[r2SCAN] D022 TaNi3 [I4/mmm]: G = 104 GPa, Young's modulus E = 274 GPa, transverse contraction ratio = 0.31, D_calc = 12.3 g/cm^3, modulus of hydrostatic compression = 244 GPa, universal elastic anisotropy (AU) = 0.59
[r2SCAN+rVV10] TaN(10-10) [P-6m2]/cubic NiO(100) interface: shortest interatomic distance across the interface = 1.96 Å, potential step due to the interface dipole = 1.31 eV
[r2SCAN+rVV10] monoclinic LiSnI4 [C2/m]: shortest Li–I bond length = 2.94 Å, shortest Sn–I bond length = 2.96 Å
[HSE06 + spin-orbit coupling] CsPO3 [Pnma], electrons: S (900 K, doping 1e+18 cm⁻³) = -542 μV/K, S (900 K, doping 1e+19 cm⁻³) = -345 μV/K, S (900 K, doping 1e+20 cm⁻³) = -162 μV/K
[r2SCAN's bands fitted to HSE06's (with spin-orbit coupling)] orthorhombic Cu2CdSiTe2Se2 [Fmm2]: HSE06+SOC band gap of the bands used = 1.08 eV
[HSE06] rhombohedral ErBiO3 [R3c], temperature: 300: lattice thermal cond. κ_latt ∥ c (T = 300 K, HSE06, Boltzmann eq.) = 4.40 W/(m K)
[r2SCAN] orthorhombic Sc2Pt4AlGe [Amm2]: ωp = 3.45 eV, root mean square (RMS) electron velocity on the Fermi surface = 5.11 ×10⁵ m/s, figure of merit ρ0λ = 23.0 ×10⁻¹⁶ Ω m², minimum plasma frequency = 2.22 eV, max. plasma freq. = 4.78 eV, resistivity–mean free path product along the best axis = 12.4 ×10⁻¹⁶ Ω m²
[PET-OMAD-S (machine-learned potential)] monoclinic ordered In0.5Ga0.25Al0.25Sb0.5As0.5 [Cm], 2 + 2 superlattice: bulk modulus B0 = 51 GPa
[r2SCAN] Hf3Fe2Si3 [Cmcm]: occupation n_5d per Hf atom = 3.2, Hf 5d-band center vs. EF (occupied states) = -2.54 eV, occupation n_3d per Fe atom = 6.9, Fe 3d-band center vs. EF (occupied states) = -2.35 eV, occupation n_3p per Si atom = 3.1, Si 3p-band center vs. EF (occupied states) = -3.72 eV
[r2SCAN] monoclinic Ca2Mg3Au2 [C2/m]: N_3d(EF) of Ca in states/(eV·Ca atom) = 0.46, N_5d(EF) of Au in states/(eV·Au atom) = 0.033
[r2SCAN+rVV10 with HSE06 band edges] tetragonal MgGa2SnAs4 [I-42m], substitutional Cr on the Sn site (Cr_Sn) (remark: further charges may be stable): PL FWHM (300 K, electron capture, initial charge 0) = 0.23 eV
[r2SCAN] SrCuZnGa [R3m]: reflectance dip wavelength = 400 nm, minimum reflectance of the dip = 33 %
[r2SCAN with HSE06 band edges] GaAl2N3 [Cc], N on Ga's site, in the growth that favours it most: formation energy (charge +2, Fermi level at VBM) = 6.02 eV, formation energy (charge +1, Fermi level at VBM) = 7.16 eV, formation energy (charge 0, Fermi level at VBM) = 9.33 eV, formation energy (charge -1, Fermi level at VBM) = 11.86 eV, formation energy (charge -2, Fermi level at VBM) = 15.96 eV
[r2SCAN] orthorhombic Fe2RuGe [Pmmm]: D(EF) = 0.46 per eV per atom
[HSE06] tetragonal CsZn4BiAs2 [P4/mmm], at 1.5 GPa (remark: doubtful): calculated band gap = 0.23 eV
[r2SCAN] monoclinic Ac3PtO6 [P2/m]: magnitude of the spin contribution to the platinum magnetic moment in the presence of SOC = 0.35 Bohr magnetons